According to r²SCAN, ScZrAg4 in P4/mmm (remark: metallic, and in good metals electrons carry most of the heat) has a Pugh's ratio B/G of 2.96, a speed of longitudinal sound waves of 4.35 km s⁻¹, a v_t of 2.10 km s⁻¹, an average acoustic velocity of 2.36 km s⁻¹, a Debye temperature (Θ_D) of 265 K and a κ_min of 0.68 W/mK. At the r²SCAN level, Nd6Pd13Zn4 in Im-3m (remark: metallic, and in good metals electrons carry most of the heat) shows a Pugh's ratio B/G of 2.58, a speed of longitudinal sound waves of 4.28 km s⁻¹, a v_t of 2.16 km s⁻¹, an average acoustic velocity of 2.43 km s⁻¹, a Debye temperature (Θ_D) of 269 K and a κ_min of 0.67 W/mK. According to r²SCAN+rVV10, CdTl2GePo4 in I-42m has a Pugh's ratio B/G of 2.19, a speed of longitudinal sound waves of 2.19 km s⁻¹, a v_t of 1.17 km s⁻¹, an average acoustic velocity of 1.30 km s⁻¹, a Debye temperature (Θ_D) of 121 K and a κ_min of 0.24 W/mK. At the r²SCAN level, Cr5P4 in I4/m (remark: metallic, and in good metals electrons carry most of the heat) shows a Pugh's ratio B/G of 0.94, a speed of longitudinal sound waves of 5.69 km s⁻¹, a v_t of 3.78 km s⁻¹, an average acoustic velocity of 4.13 km s⁻¹, a Debye temperature (Θ_D) of 504 K and a κ_min of 1.2 W/mK. At the r²SCAN+U level, Zn3MnO4 in Pmn2_1 shows a Pugh's ratio B/G of 3.91, a speed of longitudinal sound waves of 5.96 km s⁻¹, a v_t of 2.60 km s⁻¹, an average acoustic velocity of 2.94 km s⁻¹, a Debye temperature (Θ_D) of 380 K and a κ_min of 1.2 W/mK. At the r²SCAN level, Ti3VC2 in Imma (remark: metallic, and in good metals electrons carry most of the heat) shows a Pugh's ratio B/G of 1.62, a speed of longitudinal sound waves of 8.69 km s⁻¹, a v_t of 5.06 km s⁻¹, an average acoustic velocity of 5.61 km s⁻¹, a Debye temperature (Θ_D) of 718 K and a κ_min of 1.9 W/mK. According to r²SCAN, CeAu2Al2 in P4/nmm (remark: metallic, and in good metals electrons carry most of the heat) has a Pugh's ratio B/G of 2.46, a speed of longitudinal sound waves of 4.03 km s⁻¹, a v_t of 2.07 km s⁻¹, an average acoustic velocity of 2.32 km s⁻¹, a Debye temperature (Θ_D) of 252 K and a κ_min of 0.61 W/mK. At the r²SCAN level, La5CoAl2 in Pbam (remark: metallic, and in good metals electrons carry most of the heat) shows a Pugh's ratio B/G of 2.85, a speed of longitudinal sound waves of 3.22 km s⁻¹, a v_t of 1.58 km s⁻¹, an average acoustic velocity of 1.77 km s⁻¹, a Debye temperature (Θ_D) of 170 K and a κ_min of 0.37 W/mK. At the r²SCAN+rVV10 level, CsHoS2 in P6_3/mmc shows a Pugh's ratio B/G of 1.67, a speed of longitudinal sound waves of 4.06 km s⁻¹, a v_t of 2.34 km s⁻¹, an average acoustic velocity of 2.60 km s⁻¹, a Debye temperature (Θ_D) of 254 K and a κ_min of 0.53 W/mK. At the r²SCAN level, BaAlSi in P-6m2 (remark: metallic, and in good metals electrons carry most of the heat) shows a Pugh's ratio B/G of 1.28, a speed of longitudinal sound waves of 5.28 km s⁻¹, a v_t of 3.26 km s⁻¹, an average acoustic velocity of 3.60 km s⁻¹, a Debye temperature (Θ_D) of 353 K and a κ_min of 0.71 W/mK. According to r²SCAN, Sr2Au4Ge3Si in P-4m2 (remark: metallic, and in good metals electrons carry most of the heat) has a Pugh's ratio B/G of 3.22, a speed of longitudinal sound waves of 3.50 km s⁻¹, a v_t of 1.64 km s⁻¹, an average acoustic velocity of 1.85 km s⁻¹, a Debye temperature (Θ_D) of 199 K and a κ_min of 0.49 W/mK. According to r²SCAN, Sr2Pt6GaB in R-3m (remark: metallic, and in good metals electrons carry most of the heat) has a Pugh's ratio B/G of 2.95, a speed of longitudinal sound waves of 3.93 km s⁻¹, a v_t of 1.90 km s⁻¹, an average acoustic velocity of 2.13 km s⁻¹, a Debye temperature (Θ_D) of 240 K and a κ_min of 0.61 W/mK. According to r²SCAN, AgP4N7 in Pmn2_1 has a Pugh's ratio B/G of 1.48, a speed of longitudinal sound waves of 7.33 km s⁻¹, a v_t of 4.37 km s⁻¹, an average acoustic velocity of 4.84 km s⁻¹, a Debye temperature (Θ_D) of 639 K and a κ_min of 1.8 W/mK. At the r²SCAN level, CaCoAuP in P4/nmm (remark: metallic, and in good metals electrons carry most of the heat) shows a Pugh's ratio B/G of 2.32, a speed of longitudinal sound waves of 4.26 km s⁻¹, a v_t of 2.23 km s⁻¹, an average acoustic velocity of 2.49 km s⁻¹, a Debye temperature (Θ_D) of 283 K and a κ_min of 0.70 W/mK. According to r²SCAN+U, Ag2CuFeO4 in P2/m has a Pugh's ratio B/G of 3.68, a speed of longitudinal sound waves of 5.44 km s⁻¹, a v_t of 2.43 km s⁻¹, an average acoustic velocity of 2.74 km s⁻¹, a Debye temperature (Θ_D) of 355 K and a κ_min of 1.1 W/mK. At the r²SCAN level, CuIrS2 in P2_1/m shows a Pugh's ratio B/G of 3.22, a speed of longitudinal sound waves of 4.56 km s⁻¹, a v_t of 2.14 km s⁻¹, an average acoustic velocity of 2.41 km s⁻¹, a Debye temperature (Θ_D) of 272 K and a κ_min of 0.71 W/mK. At the r²SCAN level, AuNbS2 in P6_3/mmc shows a Pugh's ratio B/G of 2.32, a speed of longitudinal sound waves of 4.82 km s⁻¹, a v_t of 2.52 km s⁻¹, an average acoustic velocity of 2.82 km s⁻¹, a Debye temperature (Θ_D) of 315 K and a κ_min of 0.78 W/mK. According to r²SCAN, Li2Tl in Cmcm (remark: metallic, and in good metals electrons carry most of the heat) has a Pugh's ratio B/G of 1.53, a speed of longitudinal sound waves of 2.88 km s⁻¹, a v_t of 1.70 km s⁻¹, an average acoustic velocity of 1.89 km s⁻¹, a Debye temperature (Θ_D) of 211 K and a κ_min of 0.49 W/mK. At the r²SCAN level, delafossite AgInO2 shows a Pugh's ratio B/G of 4.01, a speed of longitudinal sound waves of 4.86 km s⁻¹, a v_t of 2.10 km s⁻¹, an average acoustic velocity of 2.37 km s⁻¹, a Debye temperature (Θ_D) of 288 K and a κ_min of 0.84 W/mK. According to r²SCAN, Sc4PtCu2Ga in R-3m (remark: metallic, and in good metals electrons carry most of the heat) has a Pugh's ratio B/G of 2.25, a speed of longitudinal sound waves of 4.99 km s⁻¹, a v_t of 2.64 km s⁻¹, an average acoustic velocity of 2.95 km s⁻¹, a Debye temperature (Θ_D) of 337 K and a κ_min of 0.84 W/mK. According to r²SCAN, Sc2FeZn6 in C2/m (remark: metallic, and in good metals electrons carry most of the heat) has a Pugh's ratio B/G of 3.35, a speed of longitudinal sound waves of 4.57 km s⁻¹, a v_t of 2.11 km s⁻¹, an average acoustic velocity of 2.38 km s⁻¹, a Debye temperature (Θ_D) of 282 K and a κ_min of 0.77 W/mK. At the r²SCAN+U+rVV10 level, CdMn2Br6 in P-31m shows a Pugh's ratio B/G of 1.96, a speed of longitudinal sound waves of 2.79 km s⁻¹, a v_t of 1.53 km s⁻¹, an average acoustic velocity of 1.71 km s⁻¹, a Debye temperature (Θ_D) of 169 K and a κ_min of 0.36 W/mK. At the r²SCAN level, Sr3Al3Si2 in Cmcm (remark: metallic, and in good metals electrons carry most of the heat) shows a Pugh's ratio B/G of 1.37, a speed of longitudinal sound waves of 5.48 km s⁻¹, a v_t of 3.33 km s⁻¹, an average acoustic velocity of 3.68 km s⁻¹, a Debye temperature (Θ_D) of 366 K and a κ_min of 0.75 W/mK. According to r²SCAN+rVV10, C16H26Cu2N4O12 in P-1 has a Pugh's ratio B/G of 2.07, a speed of longitudinal sound waves of 4.20 km s⁻¹, a v_t of 2.27 km s⁻¹, an average acoustic velocity of 2.54 km s⁻¹, a Debye temperature (Θ_D) of 365 K and a κ_min of 1.1 W/mK. At the r²SCAN+U level, NaMnZr2F11 in C2/m shows a Pugh's ratio B/G of 2.71, a speed of longitudinal sound waves of 5.31 km s⁻¹, a v_t of 2.64 km s⁻¹, an average acoustic velocity of 2.96 km s⁻¹, a Debye temperature (Θ_D) of 359 K and a κ_min of 0.98 W/mK. According to r²SCAN, SrCuScSe2S in Cmcm has a Pugh's ratio B/G of 1.65, a speed of longitudinal sound waves of 4.79 km s⁻¹, a v_t of 2.77 km s⁻¹, an average acoustic velocity of 3.08 km s⁻¹, a Debye temperature (Θ_D) of 329 K and a κ_min of 0.74 W/mK. At the r²SCAN+U level, K17Fe5O16 in Cm shows a Pugh's ratio B/G of 2.11, a speed of longitudinal sound waves of 5.16 km s⁻¹, a v_t of 2.78 km s⁻¹, an average acoustic velocity of 3.10 km s⁻¹, a Debye temperature (Θ_D) of 350 K and a κ_min of 0.85 W/mK. At the r²SCAN+U level, BiNiO3 in R3 shows a Pugh's ratio B/G of 2.27, a speed of longitudinal sound waves of 5.05 km s⁻¹, a v_t of 2.66 km s⁻¹, an average acoustic velocity of 2.98 km s⁻¹, a Debye temperature (Θ_D) of 384 K and a κ_min of 1.1 W/mK. According to r²SCAN, Sc5MgAl6 in Immm (remark: metallic, and in good metals electrons carry most of the heat) has a Pugh's ratio B/G of 1.88, a speed of longitudinal sound waves of 6.66 km s⁻¹, a v_t of 3.72 km s⁻¹, an average acoustic velocity of 4.14 km s⁻¹, a Debye temperature (Θ_D) of 462 K and a κ_min of 1.1 W/mK. According to r²SCAN, CoGaCr4S8 in F-43m has a Pugh's ratio B/G of 2.15, a speed of longitudinal sound waves of 6.20 km s⁻¹, a v_t of 3.32 km s⁻¹, an average acoustic velocity of 3.71 km s⁻¹, a Debye temperature (Θ_D) of 425 K and a κ_min of 1.1 W/mK. At the r²SCAN level, benjaminite Ag3Bi7S12 shows a Pugh's ratio B/G of 2.67, a speed of longitudinal sound waves of 3.12 km s⁻¹, a v_t of 1.56 km s⁻¹, an average acoustic velocity of 1.75 km s⁻¹, a Debye temperature (Θ_D) of 179 K and a κ_min of 0.41 W/mK. At the r²SCAN+U level, Bi17W3O33 in P1 shows a Pugh's ratio B/G of 1.84, a speed of longitudinal sound waves of 3.02 km s⁻¹, a v_t of 1.69 km s⁻¹, an average acoustic velocity of 1.88 km s⁻¹, a Debye temperature (Θ_D) of 222 K and a κ_min of 0.56 W/mK.